Computed values

Compound & Symmetry & System & Functional & Remark & Result \\
\hline
La4GaGe3 & Pmm2 & - & r²SCAN & metallic, and in good metals electrons carry most of the heat & bulk over shear modulus 1.58; longitudinal sound speed 4.29 km/s; transverse sound speed 2.51 km/s; mean sound speed 2.79 km/s; Debye temperature 276 K; minimum lattice thermal conductivity 0.57 W/(m K) \\
MnPd3Ag4 & Immm & no spin & r²SCAN & - & lattice constant a 3.767 Å; lattice constant b 4.066 Å; lattice constant c 16.29 Å; density 10.72 g/cm³; mean distance to the nearest neighbour 2.704 Å \\
Ca2Zn7F18 & P-1 & - & r²SCAN & - & hole mass (at 7° from b) 6.7 m_e; hole mass (at 4° from the normal to the ab plane) 12 m_e; hole mass (at 10° from the normal to the bc plane) 21 m_e \\
C15H15MnN5O4 & P-1, triclinic & - & r2SCAN+rVV10 & - & formation energy -0.28 eV/atom \\
NdPt3Be2 & Cmmm, orthorhombic & - & r²SCAN & - & density 12.93 g/cm³; energy above competing phases 176 meV/atom; states at Fermi level 0.44 per eV per atom \\
SrPdF5 & C2/c, monoclinic & - & r²SCAN & - & nearest neighbours (Pd–F) 1.93 Å; nearest neighbours (Sr–F) 2.37 Å \\
K4Er3ScO8 & R-3m, rhombohedral & v_Sc defect & HSE & 4f levels left out & transition level above valence band (-2/-3) 1.60 eV; transition level below conduction band (-2/-3) 3.90 eV \\
COS & R3m & - & r2SCAN and r2SCAN+rVV10 & - & largest Pockels coefficient 2.05 pm/V; largest n3r 8.64 pm/V; largest n3r over the permittivity along the field 3.80 pm/V \\
Y3RuO7 & Amm2 & at 300 K & r²SCAN & - & lattice thermal conductivity 2.3 W/(m K); isotopically pure lattice thermal conductivity 2.3 W/(m K); lattice thermal conductivity in 100 nm grains 1.9 W/(m K); lattice thermal diffusivity 0.91 mm²/s; isochoric heat capacity 2.56 MJ/(m³ K); heat capacity weighted anharmonic linewidth percent of frequency 5.6 \\
La2Ni4GeAs3 & P-4m2, tetragonal & - & r²SCAN & - & states at the Fermi level 0.53 per eV per atom \\
Os2As3P & Pm, monoclinic & - & r²SCAN & - & energy above hull 11 meV/atom; cohesive energy 5.06 eV/atom; density 10.68 g/cm³; formation energy with spin-orbit coupling -0.339 eV/atom \\
TiPd3In2 & P4/mmm, tetragonal & - & r²SCAN & - & permittivity at 633 nm (ε1) -6.0; permittivity at 633 nm (ε2) 18 \\
MnNi9Cu2 & P4/mmm, tetragonal & - & r²SCAN & - & shear modulus 90.4 GPa; Young's modulus 236 GPa; Poisson ratio 0.30; density 9.06 g/cm³; hydrostatic bulk modulus 199 GPa; universal anisotropy index 1.2 \\
K3Tl3AgBr8 & C2/m, monoclinic & - & r2SCAN+rVV10 & - & distance to the next valence band of its spin 0.03 eV \\
orthorhombic holmium manganite & - & - & r2SCAN+U and HSE06 & - & highest polar longitudinal frequency 705 cm-1 \\
dicesium cerium hexachloride & P-3m1, trigonal & temp. 300 K & r2SCAN+rVV10 & - & lattice thermal conductivity 0.52 W/(m K); isotopically pure lattice thermal conductivity 0.52 W/(m K); lattice thermal conductivity in 100 nm grains 0.47 W/(m K); lattice thermal diffusivity 0.41 mm²/s; isochoric heat capacity 1.26 MJ/(m³ K); heat capacity weighted anharmonic linewidth percent of frequency 6.7 \\